DFT results

At the DFT-PBEsol level, monoclinic HgSb2S2Cl2 (space group C2/m) shows a unit-cell volume (14 atoms) of 369.1 Å³.